amorphous Zr58Hf42 oxide; r2SCAN+rVV10 (remark: a learned potential made the glass); vibrational entropy at 300 K: 2.35 k_B per atom; zero-point vibrational energy: 67.7 meV per atom
Ti5Rh4Zn [P4/mmm]; r2SCAN; E above hull: 75 meV per atom; cohesive energy Ec: 5.33 eV/atom; density of states at the Fermi energy: 1.07 per eV per atom; γ_band: 25.2 mJ/(mol K²); mass density: 8.02 g/cm3
orthorhombic MgCuZn [Imma]; r2SCAN; E above hull: 0.0 meV per atom; cohesive energy Ec: 2.57 eV/atom; density of states at the Fermi energy: 0.23 per eV per atom; γ_band: 1.65 mJ/(mol K²); mass density: 5.71 g/cm3
cubic AuAl7 [Fm-3m]; r2SCAN; E above hull: 110 meV per atom; cohesive energy Ec: 3.64 eV/atom; density of states at the Fermi energy: 0.28 per eV per atom; γ_band: 5.20 mJ/(mol K²); mass density: 5.04 g/cm3; ΔEf with SOC: -0.079 eV/atom